NpCsBr4 [#63]; r²SCAN+U; nearest neighbours (Np–Br): 2.82 Å; nearest neighbours (Cs–Br): 3.66 Å
FeCaB14 [#74]; r2SCAN; nearest neighbours (B–B): 1.75 Å; nearest neighbours (Fe–B): 2.12 Å; nearest neighbours (Ca–B): 2.50 Å
Ag2Pd6P [#225]; r2SCAN; nearest neighbours (Pd–P): 2.20 Å; nearest neighbours (Pd–Ag): 2.94 Å
FeCuKS2 [#119]; r2SCAN; nearest neighbours (Cu–S): 2.36 Å; nearest neighbours (Fe–S): 2.36 Å; nearest neighbours (K–S): 3.37 Å
Sr3Ba11 [#71]; r2SCAN; nearest neighbours (Ba–Ba): 4.05 Å; nearest neighbours (Ba–Sr): 4.29 Å
LiBC4O8 [#62]; r2SCAN; nearest neighbours (C–O): 1.20 Å; nearest neighbours (B–O): 1.46 Å; nearest neighbours (Li–O): 1.95 Å
BeRbP [#12]; r²SCAN+rVV10; nearest neighbours (Be–P): 2.12 Å; nearest neighbours (Rb–Be): 3.29 Å
TiNiPdSn [F-43m]; r2SCAN; nearest neighbours (Ni–Sn): 2.71 Å; nearest neighbours (Ti–Ni): 2.71 Å; nearest neighbours (Ti–Pd): 2.71 Å
h-zirconium ruthenium phosphide; r2SCAN; nearest neighbours (Ru–P): 2.47 Å; nearest neighbours (Zr–P): 2.68 Å
VMoSb4 [Cm]; r2SCAN; nearest neighbours (V–Sb): 2.73 Å; nearest neighbours (Mo–Sb): 2.76 Å
PuInKCl5 [#2]; r²SCAN+U; nearest neighbours (Pu–Cl): 2.69 Å; nearest neighbours (In–Cl): 2.94 Å; nearest neighbours (K–Cl): 3.12 Å
LaTeO4F [#12]; r2SCAN; nearest neighbours (Te–O): 1.80 Å; nearest neighbours (La–F): 2.34 Å
SnFeZnO4 [#74]; r2SCAN; nearest neighbours (Zn–O): 1.99 Å; nearest neighbours (Sn–O): 2.05 Å; nearest neighbours (Fe–O): 2.10 Å
La3AgO [Cmcm]; r²SCAN+rVV10; nearest neighbours (La–O): 2.57 Å; nearest neighbours (La–Ag): 3.19 Å
PuZnSrO5 [#15]; r2SCAN; nearest neighbours (Zn–O): 1.93 Å; nearest neighbours (Pu–O): 1.97 Å; nearest neighbours (Sr–O): 2.45 Å
Cs2NbOF5 [I4mm]; r2SCAN; nearest neighbours (Nb–O): 1.76 Å; nearest neighbours (Nb–F): 1.95 Å; nearest neighbours (Cs–F): 3.19 Å